First-principles data

Q: What does r²SCAN+rVV10 give for Am$_{3}$SbTe$_{2}$ [Immm]?
A: The D(E$_{F}$) with spin-orbit interaction is 1.73 per eV per atom.

Q: What does r2SCAN give for Lu$_{2}$Hf$_{2}$O$_{7}$ [C2/m]?
A: The magnitude of the Hf quadrupole coupling constant is 1018 MHz and the highest NQR transition frequency for Hf is 214 MHz.

Task: estimate the r2SCAN result for Ba5PdAg2O [Cmc21].
Answer: heat of formation -0.83 eV/atom

Task: estimate the r²SCAN+U result for Fe2WO6 [Cc].
Answer: magnetisation μ₀M with spins free to rotate 0.00 T and resultant moment per magnetic site with spin orientations relaxed 0.00 μ_B

Q: What does r²SCAN with HSE06 band edges give for a Sb self-interstitial ($\mathrm{Sb_{i}}$) in InSbO$_{4}$ [P2$_{1}$/c]?
A: The ε(3+/2+) − E$_{v}$ is 2.53 eV, the E$_{c}$ − ε(3+/2+) is 0.21 eV, the ε(2+/+) − E$_{v}$ is 2.64 eV, the E$_{c}$ − ε(2+/+) is 0.10 eV, the ε(+/0) − E$_{v}$ is 2.71 eV and the E$_{c}$ − ε(+/0) is 0.02 eV.

Q: What does r²SCAN+rVV10 give for FrCl$_{4}$ [P1]?
A: The E_above_hull is 23 meV per atom, the crystal density is 3.56 g/cm3 and the E$_{form}$ (SOC) is -1.065 eV/atom.

Task: estimate the the RPA on formation and cohesion (on r²SCAN's orbitals) result for TaIrSi [Pnma].
Answer: ΔE$_{f}$^RPA -0.82 eV/atom and RPA atomization energy per atom 7.41 eV/atom

Q: What does DD-PBE0 give for ScAg$_{3}$As$_{2}$O$_{8}$ [C2/m] (+0.8% biaxial strain in the (100) plane)?
A: The calculated direct gap E$_{g}$,dir is 3.311 eV.

Q: What does HSE06 give for PbGe2SSe2 [Imm2] (at 4 GPa)?
A: The energy at which optical absorption first reaches 10 per micrometre is 1.270 eV, the reflectivity R(λ = 589 nm) is 54.28 %, the optical constant n at 589 nm is 5.497, the k (589 nm) is 2.426, the optical constant n at 193 nm is 1.000 and the k (193 nm) is 2.000.

Q: What does r2SCAN give for Li$_{3}$CrH$_{2}$O$_{2}$ [Cmmm]?
A: The calculated E$_{g}$^dir is 2.57 eV.

Q: What does N12 give for Ta$_{2}$RuAl$_{3}$ [R$\bar{3}$m]?
A: The softest optical mode frequency at q = 0 (negative if unstable) is 121.0 cm^-1.

Q: What does G₀W₀@r²SCAN, before the exciton give for Al4CO4 [Cmc21]?
A: The calculated fundamental gap from G0W0 without electron–hole interaction is 6.25 eV.

Q: What does r²SCAN+rVV10 give for the Mössbauer hyperfine parameters of 193Ir in CsNiIrBr$_{6}$ [P312]?
A: The isomer shift at Ir nuclei with respect to a metallic Ir absorber is -1.91 mm/s.

Q: What does r2SCAN give for the (001) surface of In3BiSe [P21/m] (remark: on (001), nearest to In and Se)?
A: The dissociative adsorption barrier of gas-phase H$_{2}$ (r2SCAN) is 1.3 eV, the DFT-r2SCAN energy of side-by-side H$_{2}$ dissociation products is 1.01 eV and the transition-state energy E$_{TS}$ for dissociative adsorption of H$_{2}$ (r²SCAN) is 1.25 eV.

Task: estimate the r²SCAN+rVV10 result for K3CeAc2S6 [C2/m].
Answer: electron effective mass for density of states calculations 11 mₑ, electron effective density of states (Nc) at 300 K 9.7e+20 cm^-3, energy difference from the first conduction band to the next with the same spin 0.00 eV, spin splitting between the conduction band edges 0.06 eV, density-of-states mass m$_{d}$* for holes 19 mₑ and effective density of states in the valence band at 300 K 2.1e+21 cm^-3

Task: estimate the r2SCAN result for CsAgCdO2 [Cmme].
Answer: EFG V$_{zz}$ (Cd) -8.37 ×10²¹ V/m², EFG asymmetry parameter η at the Cd site 0.93, EFG V$_{zz}$ (O) 2.84 ×10²¹ V/m², EFG asymmetry parameter η at the O site 0.31, magnitude of the O quadrupole coupling constant 1.76 MHz and highest NQR transition frequency for O 0.518 MHz